monoclinic Br1 Cl3 Cs1 Rb1 Tl2 [#6] | RS-DDH | computed VBM–CBM gap 5.40 eV
orthorhombic Ni3 Si5 Tb2 [#72] | r2SCAN | NN Ni–Si separation 2.28 Å | NN Tb–Si separation 2.86 Å
monoclinic Ca8 Cu1 N2 [#12] | r2SCAN | single-crystal elastic constant C44 11.6 GPa | single-crystal elastic constant C55 15.4 GPa | single-crystal elastic constant C66 8.6 GPa | single-crystal elastic constant C15 -0.5 GPa | single-crystal elastic constant C25 1.7 GPa | single-crystal elastic constant C35 -2.9 GPa
GeO [Pca21] | r²SCAN+rVV10 | heat of formation -1.26 eV/atom; vs experiment: GeO (phase not stated): formation enthalpy -261.9 kJ/mol (298.15 K, brown form)
Hf2B2C [R-3m] | r2SCAN | volumetric mass density 11.84 g/cm^3 | energy relative to competing phases 34 meV/atom | cohesive energy 7.62 eV/atom | D(E_F) 0.09 per eV per atom
Sr2Ru2BP2 [C2/m] | r2SCAN | shear elastic modulus 44.8 GPa | Young modulus 114 GPa | transverse contraction ratio 0.28 | volumetric mass density 5.46 g/cm^3 | K 83.8 GPa | universal elastic anisotropy index 0.50
monolayer WSi2N4 contacted by In(001) | r²SCAN+rVV10 with HSE06 band edges (remark: this method failed a lab check: a barrier's change between two contacts, against spectra) | n-type SBH 0.889 eV | p-type SBH 1.81 eV
trigonal Ag2 Ge2 La1 Sr1 [#164] | r2SCAN | electron-phonon resistivity at 300 K 56.0 μΩ·cm
Ti2MnIr2PdMg2 [P-4m2] | PET-OMat-S (machine-learned potential) | lowest optical phonon frequency at Γ (imaginary shown as negative) 102.0 cm⁻¹
tetragonal Cu1 Pd14 Sc1 [#123] | r2SCAN | avg. Bader vol. (Sc) 9.4 Å^3 | avg. Bader vol. (Pd) 15.6 Å^3 | avg. Bader vol. (Cu) 11.4 Å^3
orthorhombic Ni1 Sc1 Ti1 [#62] | r2SCAN | L* 75 | a* (CIELAB colour) 0.00 | b* coordinate in CIELAB colour space 1 | CIE 1976 a,b chroma 1
cubic potassium trithioantimonate(III) [#198] | r²SCAN+rVV10 | min. optical phonon freq. (Γ point) 46 cm⁻¹ | highest phonon frequency at Γ with the non-analytical term correction 346 cm⁻¹ | average polar-mode frequency ⟨ω⟩ 106 cm⁻¹
orthorhombic HoPdAl | r2SCAN | Re ε_r at 633 nm wavelength -3.7 | imaginary relative permittivity (2nk) at 633 nm 18
monoclinic Ag2 Cr2 Pd1 S6 [#12] | r2SCAN | largest sphere-integrated spin magnetisation 2.66 μ_B
monoclinic Cu1 Ni3 [#12] | r2SCAN | 3d-projected electron count per Ni site in the occupied bands 8.8 | mean energy of the filled nickel 3d states measured from the Fermi level -2.15 eV | 3d-projected electron count per Cu site in the occupied bands 9.7 | mean energy of the filled copper 3d states measured from the Fermi level -3.10 eV
Cu(001) on Si-ended CoSi(111) (FeSi structure) | r²SCAN+rVV10 | work of separation 3.34 J/m² | min(W_sep, 2γ_metal) 3.34 J/m² | Young's contact angle 49 ° | equilibrium interface separation d_eq 0.98 Å